HSE03 gives orthorhombic PVO$_4$ (Cmmm, no. 65) a total magnetic moment of 0.00 μB/formula unit.

r2SCAN meta-GGA predicts that orthorhombic MnFe$_2$Co$_2$ (Imm2, no. 44) (remark: another spin order may be lower) has a total magnetic moment of 11.75 μB/formula unit.

DFT (PBEsol) predicts that rhombohedral PtNi$_3$O$_6$ (R3, no. 146) has a total magnetic moment of 0.00 μB/formula unit.

r2SCAN meta-GGA gives orthorhombic SrCu$_2$F$_6$ (Pbcn, no. 60) a total magnetic moment of 0.00 μB/formula unit.

r2SCAN+rVV10 predicts that hexagonal Rb$_4$Lu$_3$BiO$_8$ (P6$_3$/mmc, no. 194) has a total magnetic moment of 0.00 μB/formula unit.

r2SCAN+U gives Ti2VO5 (C2/c) a total magnetic moment of 0.00 μB/formula unit.

HSE06 hybrid DFT predicts that monoclinic Cs$_{16}$PbTh$_7$Se$_{24}$ (Cm, no. 8) has a total magnetic moment of 0.00 μB/formula unit.

r2SCAN+rVV10 predicts that Rb3PSe4 (Pnma) has a total magnetic moment of 0.00 μB/formula unit.

DFT (PBEsol) gives tetragonal PbRu$_2$NbO$_6$ (P4/mmm, no. 123) (remark: doubtful) a total magnetic moment of 0.01 μB/formula unit.

r2SCAN meta-GGA gives monoclinic silver vanadium phosphorus oxide (C2/m, no. 12) a total magnetic moment of 0.00 μB/formula unit.

HSE06 hybrid DFT predicts that monoclinic Hg$_4$GeS$_6$ (Cc, no. 9) has a total magnetic moment of 0.00 μB/formula unit.

vdW-DF3-opt2 gives RbPdP (P4/nmm) a total magnetic moment of 0.00 μB/formula unit.

r2SCAN+rVV10 predicts that trigonal Cs$_2$Ge$_3$Te$_4$ (P$\bar{3}$, no. 147) has a total magnetic moment of 0.00 μB/formula unit.

r2SCAN meta-GGA predicts that ZrVN2 (Pmm2) (remark: another spin order may be lower) has a total magnetic moment of 1.02 μB/formula unit.

DFT-LDA gives hexagonal LaFe$_2$Ga (P6$_3$/mmc, no. 194) (remark: another spin order may be lower) a total magnetic moment of 1.58 μB/formula unit.

HSE06 hybrid DFT gives rhombohedral LiZrTe$_2$ (R$\bar{3}$m, no. 166) a total magnetic moment of 0.17 μB/formula unit.